First-principles data

Crystal; Space group; Theory; Result; observed
Ag₃ZnF₆; P2₁/c, #14; r²SCAN, quasi-harmonic to first order, at constant pressure, with the electrons' part, if any; heat capacity at constant pressure at 300 K (r2SCAN) 235 J/(mol K); -
matlockite (PbClF); P4/nmm; r²SCAN, harmonic; "ω_upper/ω_lower of the lowest phonon gap (r2SCAN, 1 if none) 1; zero-point energy (r2SCAN) 25.7 meV/atom; S_vib(298 K, r2SCAN) 119.4 J/(mol K)"; standard entropy = 121.8 J/(mol K) (298 K)
Sr₈Ca₂Mg; C2/m, #12; DFT-r2SCAN; "energy above the convex hull 24 meV/atom; E_coh 1.84 eV/atom; total DOS at the Fermi energy 0.77 per eV per atom; unrenormalized Sommerfeld coefficient γ0 20.1 mJ/(mol K²); mass density 2.40 g cm⁻³"; -
PrCo(CN)₆; P6₃/mmc, #194; DFT-r2SCAN; "molar heat capacity at constant volume at 50 K 60 J/(mol K); molar heat capacity at constant volume at 100 K 120 J/(mol K); molar heat capacity at constant volume at 200 K 199 J/(mol K); molar heat capacity at constant volume at 298 K 241 J/(mol K); molar heat capacity at constant volume at 600 K 288 J/(mol K); molar heat capacity at constant volume at 1000 K 315 J/(mol K)"; -